Q: What does PBE0 give for Cu2CdSiS4 (space group Pmn21, orthorhombic)?
A: The ΔH_f is -0.7 eV per atom.

Task: estimate the r2SCAN+rVV10 result for TaNb2S6 (space group C2/m, monoclinic).
Answer: ΔH_f -1.2 eV per atom

Q: What does DFT (r2SCAN) give for Ti3Mo (space group Immm, orthorhombic)?
A: The ΔH_f is 0.0 eV per atom.

Task: estimate the PET-OMat-S (machine-learned potential) result for Ti5Rh3 (space group Im-3m, cubic).
Answer: ΔH_f -0.6 eV per atom

Task: estimate the DFT (r2SCAN) result for Cu2Au8Al3 (space group Cmmm, orthorhombic).
Answer: ΔH_f -0.2 eV per atom

Task: estimate the DFT (r2SCAN) result for Ag8Se2S (space group Cm, monoclinic).
Answer: ΔH_f 0.0 eV per atom

Q: What does DFT (r2SCAN) give for Li6In3Sn (space group P21/m, monoclinic)?
A: The ΔH_f is -0.4 eV per atom.

Task: estimate the hybrid DFT (HSE06) result for MgZr3As (space group Pm-3m, cubic).
Answer: ΔH_f -0.1 eV per atom

Task: estimate the DFT (r2SCAN) result for inverse spinel Mg2SnO4 (space group Imma, orthorhombic).
Answer: ΔH_f -2.5 eV per atom

Task: estimate the DFT (r2SCAN) result for BaCuBi (space group P63/mmc, hexagonal).
Answer: ΔH_f -0.7 eV per atom

Q: What does DFT (r2SCAN) give for SmNpO4 (space group R-3m, rhombohedral)?
A: The ΔH_f is -3.6 eV per atom.

Q: What does MACE-MPA-0 (machine-learned potential) give for YCo3Ir2 (space group P6/mmm, hexagonal)?
A: The ΔH_f is -0.2 eV per atom.

Task: estimate the DFT (PBEsol) result for NaPoSeS (space group P2/c) (2 + 2 superlattice).
Answer: ΔH_f -0.5 eV per atom

Task: estimate the r2SCAN+rVV10 result for BiTeS2 (space group R3m) (no spin).
Answer: ΔH_f -0.2 eV per atom

Task: estimate the r2SCAN+rVV10 result for K4ZnAs2 (space group R-3m).
Answer: ΔH_f -0.6 eV per atom

Q: What does r2SCAN+D4 give for Ba4Cu3Ge20 (space group Pm-3n)?
A: The ΔH_f is -0.3 eV per atom.

Q: What does DFT (r2SCAN) give for PrC6N9 (space group Cmcm, orthorhombic)?
A: The ΔH_f is 0.0 eV per atom.

Q: What does DFT (r2SCAN) give for Ca3Hg3As2Sb (space group P-62m, hexagonal)?
A: The ΔH_f is -0.7 eV per atom.

Task: estimate the DFT (r2SCAN) result for ScPdAl3 (space group Pnma, orthorhombic).
Answer: ΔH_f -0.6 eV per atom

Q: What does DFT (r2SCAN) give for HfVCu2Ge4 (space group P4mm, tetragonal)?
A: The ΔH_f is -0.2 eV per atom.

Q: What does DFT (r2SCAN) give for ordered Ge0.25Si0.75 (space group C2/m, monoclinic)?
A: The ΔH_f is 0.0 eV per atom.

Q: What does r2SCAN+rVV10 give for AgCu2AsO4 (space group P-421c)?
A: The ΔH_f is -0.8 eV per atom.

Task: estimate the DFT (r2SCAN) result for ordered GdNiSn0.5Ge0.5 (space group P-6m2, hexagonal) (1:1 superlattice) (remark: doubtful: it includes the strain energy of another functional's geometry).
Answer: ΔH_f -0.6 eV per atom

Task: estimate the vdW-DF-cx result for ZrZnGa (space group F-43m).
Answer: ΔH_f -0.2 eV per atom